r²SCAN gives ScTa3 intermetallic (No. 6) a total spin moment of 0.00 μB/formula unit. r²SCAN+rVV10 gives mixed-valence perovskite CsAuBr3 a total spin moment of 0.00 μB/formula unit. r²SCAN gives cesium potassium barium antimonide (Cs3K7BaSb4) (No. 160) a total spin moment of 0.00 μB/formula unit. r²SCAN+U gives LiMnWCl6 (C2) (remark: the magnetic order is undecided) a total spin moment of 2.00 μB/formula unit. r²SCAN+U predicts that potassium chromium fluoride (KCrF4) (No. 123) has a total spin moment of 0.00 μB/formula unit. r²SCAN+rVV10 gives nickel niobium selenide (Ni2NbSe6) (No. 164) (remark: the magnetic order is undecided) a total spin moment of 0.44 μB/formula unit. r²SCAN gives HfRh2Sn2 intermetallic (No. 59) a total spin moment of 0.00 μB/formula unit. r²SCAN+U predicts that zinc manganese oxide (Zn3Mn5O8) (No. 1) has a total spin moment of 5.00 μB/formula unit. AM05 predicts that FeCo4Ni3 (Pmm2) (remark: another spin order may be lower) has a total spin moment of 10.79 μB/formula unit. BEEF-vdW gives FeTaTe3 (P21/m) (remark: other calculations of this phase find no net moment) a total spin moment of 1.87 μB/formula unit. r²SCAN+rVV10 predicts that WSe5 (R3m) has a total spin moment of 0.00 μB/formula unit. r²SCAN predicts that lutetium zinc titanium oxide (Lu2ZnTiO6) (No. 146) has a total spin moment of 0.00 μB/formula unit. r²SCAN gives LaZn2Ga2 intermetallic (No. 129) a total spin moment of 0.00 μB/formula unit. r²SCAN predicts that HgAs2S4 (P1) has a total spin moment of 0.00 μB/formula unit. PBE+U predicts that strontium lutetium manganese oxide (Sr2Lu2MnO6) (No. 64) (remark: another spin order may be lower) has a total spin moment of 4.56 μB/formula unit. r²SCAN gives Na3Lu2(PO4)3 (No. 15) a total spin moment of 0.00 μB/formula unit. r²SCAN+rVV10 gives NaGe30MoTe8Se24 (No. 160) (remark: the magnetic order is undecided) a total spin moment of 3.00 μB/formula unit. r²SCAN predicts that calcium indium oxide (CaIn2O2) (No. 8) has a total spin moment of 0.00 μB/formula unit. GGA-PBEsol predicts that Ta4CoFe3 intermetallic (No. 139) (remark: another spin order may be lower) has a total spin moment of 4.25 μB/formula unit. r²SCAN+U predicts that magnesium platinum molybdenum oxide (Mg7PtMo16O32) (No. 1) has a total spin moment of 0.00 μB/formula unit. WC predicts that Fe5W3 intermetallic (No. 229) (remark: another spin order may be lower) has a total spin moment of 8.63 μB/formula unit. LDA gives CuC4N6 (No. 136) (remark: another spin order may be lower) a total spin moment of 1.00 μB/formula unit. OFR2 predicts that samarium cobalt boride (SmCo3B2) (No. 191) (remark: other calculations of this phase find no net moment) has a total spin moment of 5.98 μB/formula unit. LDA gives Ti2Ru intermetallic (No. 164) a total spin moment of 0.00 μB/formula unit.